| crystal | space group | theory | result |
|---|---|---|---|
| TiMoN2 | Cc | PET-OMat-S (machine-learned potential) | conventional cell volume 319.9 Å³; number of atoms in the cell 32 |
| tetragonal Cs2Rb2Cd4SbAs3 | I4mm, no. 107 | r2SCAN | conventional cell volume 775.1 Å³; number of formula units Z 2; volume per atom 32.30 Å³ |
| hexagonal Zr3TiGe5 | P63/mcm, no. 193 | r2SCAN | conventional cell volume 325.4 Å³; number of atoms in the cell 18 |
| rhombohedral lutetium sesquisulfide | R-3m, no. 166 | MACE-MPA-0+D3(BJ) (machine-learned potential) | conventional cell volume (hexagonal axes) 363.6 Å³; number of atoms in the cell 15; volume per atom 24.24 Å³ |